Cd4SSe2Te (Amm2) was studied in r2SCAN meta-GGA, where its electron effective mass equals 0.10 m_e.
W₂VNb₆ (C2/m) was studied in r2SCAN meta-GGA, where its field gradient Vzz (V) equals -1.89 ×10²¹ V/m², its field gradient's asymmetry (V) equals 0.31, its quadrupole coupling size (V) equals 2.38 MHz, its highest NQR line (V) equals 0.505 MHz, its field gradient Vzz (W) equals -2.85 ×10²¹ V/m² and its field gradient's asymmetry (W) equals 0.38.
Within r2SCAN meta-GGA, In₂Ba₁₃ (P1̄) is found to have an elastic constant (C24) of 1.2 GPa, an elastic constant (C25) of 1.1 GPa, an elastic constant (C26) of 1.2 GPa, an elastic constant (C34) of 1.1 GPa, an elastic constant (C35) of -2.3 GPa and an elastic constant (C36) of -1.0 GPa.
Within r2SCAN+rVV10, BiSnSb₂ (P4/mmm) is found to have an interband ε2 (3 eV) of 2.9 and an interband ε2 (5 eV) of 0.86.
NiIr₂W (I4/mmm) was studied in SevenNet-0 (machine-learned potential), where its lowest optical phonon at the zone centre (negative if imaginary) equals 107.7 cm⁻¹.
Within r2SCAN+rVV10, C10H11Cl2NO2 (Pc) is found to have an elastic constant (C44) of 4.0 GPa, an elastic constant (C55) of 4.1 GPa, an elastic constant (C66) of 6.4 GPa, an elastic constant (C15) of -0.4 GPa, an elastic constant (C25) of 1.0 GPa and an elastic constant (C35) of -1.5 GPa.
GaZn₅Au₆ (Cmmm) was studied in r2SCAN meta-GGA, where its volume equals 16 Å³/atom.
Within r2SCAN + spin-orbit coupling, TlSrLaBr6 (P-31c) is found to have a r2SCAN gap with the coupling of 3.63 eV.
Within HSE06 hybrid DFT, a randomly mixed alloy of Be₀.₉₃₃V₀.₀₆₇Te (F4̄3m) is found to have a calculated band gap of 1.5 eV.
TaRu/AlGaN₂(0001̄) was studied in r2SCAN with HSE06 band edges (remark: this method failed its lab check), where its electron barrier equals 1.49 eV and its hole barrier equals 2.70 eV.
Within r2SCAN meta-GGA, In₈La (I4/mmm) is found to have a resistivity times mean free path along worst axis of 14.8 ×10⁻¹⁶ Ω m².
SnS₂ (P2₁/c) (biaxial ε∥ = -3%, (100) plane) was studied in HSE06+D3, where its lattice constant a equals 6.455 Å, its lattice constant b equals 8.565 Å, its lattice constant c equals 6.203 Å, its density equals 3.605 g/cm³, its mean distance to the nearest neighbour equals 2.389 Å and its shortest distance from Sn to its first shell of neighbours equals 2.381 Å. Experiment gives unstrained SnS2 (P-3m1) a density of 4.6 g/cm³.
Within r2SCAN meta-GGA, PdNiSi₂ (Pmc2₁) is found to have a shear modulus of 77 GPa and a Young's modulus of 202 GPa.
BaMnSe₂O₈ (R3̄) (for T = 600 K) was studied in r2SCAN+U, where its lattice thermal conductivity equals 1.1 W/(m K), its isotopically pure lattice thermal conductivity equals 1.1 W/(m K), its lattice thermal conductivity in 100 nm grains equals 1.1 W/(m K), its lattice thermal diffusivity equals 0.42 mm²/s, its isochoric heat capacity equals 2.65 MJ/(m³ K) and its heat capacity weighted anharmonic linewidth percent of frequency equals 7.5.
Ti₂HgZnO₆ (R3) (under uniaxial strain of +2.4% in the [0001] direction) was studied in DFT (PBEsol), where its lowest optical phonon at the zone centre (negative if imaginary) equals 82.46 cm⁻¹, its mean electronic relative permittivity equals 6.526, its long-wavelength refractive index (mean over directions) equals 2.555 and its birefringence (extraordinary less ordinary index) equals -0.148.
Within r2SCAN meta-GGA, GaYSr (Pnma) is found to have an energy above hull of 72 meV/atom, a cohesive energy of 3.36 eV/atom and a density of 4.45 g/cm³.
Within r2SCAN meta-GGA, FeLaSiH (Pnma) is found to have a bulk modulus of 79 GPa.
Within r2SCAN meta-GGA, Fe2Ni5 (C2/c) is found to have a resistivity times mean free path along worst axis of 12.2 ×10⁻¹⁶ Ω m² and a spin polarisation of current of 91 %.
Within r2SCAN+rVV10, IrPt₂O₆ (C2/m) is found to have an elastic constant (C44) of 65.5 GPa, an elastic constant (C55) of 92.6 GPa, an elastic constant (C66) of 85.5 GPa, an elastic constant (C15) of 89.1 GPa, an elastic constant (C25) of 39.6 GPa and an elastic constant (C35) of 80.6 GPa.
Within r2SCAN meta-GGA, Zn₄Cd₂S₃Se₃ (P3m1) (biaxial ε∥ = -0.5%, (101̄0) plane) is found to have a volume of 23 Å³/atom.
Within r2SCAN meta-GGA, Mo₂WTa (Immm) is found to have a unscreened plasma energy of free electrons of 7.00 eV, a least unscreened plasma energy over polarisations of 6.69 eV, a lowest plasmon of 10.84 eV, a plasmonic quality −ε1/ε2 at 633 nm of 0.04, a sunlight absorbed by an opaque piece of 35 % and a daylight through a 10 nm film of 16 %.
Within r2SCAN+rVV10, HoTbTl₂S₄ (P2/m) is found to have an electron density of states mass of 1.4 m_e, an effective density of conduction states at 300 K of 4e+19 per cm³, a distance to the next conduction band of 0.04 eV, a hole mass of 0.36 m_e, a hole density of states mass of 0.40 m_e and an effective density of valence states at 300 K of 6.4e+18 per cm³.
double perovskite Ca₃WO₆(001) with a fluorite CaF₂(110) overlayer was studied in r2SCAN+rVV10, where its work of separation equals 1.03 J/m², its shortest distance across equals 2.21 Å and its interface dipole equals -0.21 eV.
Within CAM-B3LYP, Li₂K₂TeSe (Pmc2₁) is found to have a calculated band gap of 6.1 eV.